According to r2SCAN, LaGa2Sn2 intermetallic [Cmcm, No. 63] has an energy above hull (E_hull) of 119 meV atom⁻¹, a crystal binding energy relative to isolated atoms of 3.62 eV/atom, a total density of states (TDOS) at EF of 0.44 per eV per atom, an unenhanced Sommerfeld coefficient γ of 5.20 mJ/(mol K²), a ρ of 7.05 g/cm³ and a DFT+SOC formation energy of -0.397 eV/atom.
According to r2SCAN, Ag7Au3 [C2/m] has an energy above hull (E_hull) of 0.0 meV atom⁻¹, a crystal binding energy relative to isolated atoms of 3.10 eV/atom, a total density of states (TDOS) at EF of 0.24 per eV per atom, an unenhanced Sommerfeld coefficient γ of 5.6 mJ/(mol K²), a ρ of 12.9 g/cm³ and a DFT+SOC formation energy of -0.062 eV/atom.
At the PBEsol+DMFT level, As2NbTe2V [C2/c, No. 15] shows a γel of 44.238 mJ/(mol K²).
According to r2SCAN, BaPdZrS3 (barium palladium zirconium sulfide) [P21/m, No. 11] has an energy above hull (E_hull) of 36 meV atom⁻¹, a crystal binding energy relative to isolated atoms of 5.20 eV/atom, a total density of states (TDOS) at EF of 0.04 per eV per atom, an unenhanced Sommerfeld coefficient γ of 0.54 mJ/(mol K²) and a ρ of 5.33 g/cm³.
At the r2SCAN+rVV10 level, amorphous Sb50S50 (remark: a learned potential made the glass) shows a S_vib(300 K) of 4.71 k_B per atom and a zero-point energy of 29.4 meV atom⁻¹.
According to PBEsol+DMFT, CoPtNi2 [F222] has a γel of 88.72 mJ/(mol K²).
At the r2SCAN level, barium platinate (BaPtO3) [P63mc, No. 186] shows a Cv(50 K) of 27.0 J/(mol K), a Cv(100 K) of 48.5 J/(mol K), a Cv(200 K) of 80.5 J/(mol K), a Cv(298 K) of 98.5 J/(mol K), a Cv(600 K) of 117.0 J/(mol K) and a Cv(1000 K) of 122.0 J/(mol K).
At the PBEsol+DMFT level, ZrCoNiSi2 (zirconium cobalt nickel silicide) [I-4m2, No. 119] (under uniaxial strain of -1% in the [001] direction) shows a γel of 17.350 mJ/(mol K²).
According to r2SCAN, Ni2TaAl [Fm-3m] has a Cv(50 K) of 29.6 J/(mol K), a Cv(100 K) of 61.6 J/(mol K), a Cv(200 K) of 86.0 J/(mol K), a Cv(298 K) of 92.8 J/(mol K), a Cv(600 K) of 98.0 J/(mol K) and a Cv(1000 K) of 99.2 J/(mol K).
At the r2SCAN level, BaBiO6Sb [P-31c, No. 163] shows a Cv(50 K) of 40.5 J/(mol K), a Cv(100 K) of 81.9 J/(mol K), a Cv(200 K) of 140.4 J/(mol K), a Cv(298 K) of 174.6 J/(mol K), a Cv(600 K) of 208.8 J/(mol K) and a Cv(1000 K) of 218.7 J/(mol K).
According to r2SCAN, MnRhAs2 [P-3m1] has an energy above hull (E_hull) of 57 meV atom⁻¹, a crystal binding energy relative to isolated atoms of 4.06 eV/atom, a total density of states (TDOS) at EF of 0.34 per eV per atom, an unenhanced Sommerfeld coefficient γ of 3.24 mJ/(mol K²) and a ρ of 7.49 g/cm³.
Experiment gives Cr7Se8 (C2/m) a density of 5.91 g/cm³ (monoclinic, X-ray density, X-ray diffraction). According to r2SCAN, Cr7Se8 [C2/m] has an energy above hull (E_hull) of 9 meV atom⁻¹, a crystal binding energy relative to isolated atoms of 3.74 eV/atom, a total density of states (TDOS) at EF of 0.36 per eV per atom, an unenhanced Sommerfeld coefficient γ of 12.9 mJ/(mol K²) and a ρ of 5.61 g/cm³.
According to r2SCAN+rVV10, amorphous Al57Sr43 oxide (remark: a learned potential made the glass) has a S_vib(300 K) of 2.35 k_B per atom and a zero-point energy of 74.1 meV atom⁻¹.
At the PBEsol+DMFT level, CaAlNbIr2 intermetallic [I-4m2, No. 119] shows a γel of 9.865 mJ/(mol K²).
At the r2SCAN+rVV10 level, C6H4MoN6O8Zn2 [I-42m, No. 121] shows a Cv(50 K) of 94 J/(mol K), a Cv(100 K) of 176 J/(mol K), a Cv(200 K) of 273 J/(mol K), a Cv(298 K) of 348 J/(mol K), a Cv(600 K) of 500 J/(mol K) and a Cv(1000 K) of 583 J/(mol K).
At the PBEsol+DMFT level, CsVS2 (cesium vanadium sulfide) [C2/c, No. 15] (under uniaxial strain of -3% in the [010] direction) shows a γel of 29.832 mJ/(mol K²).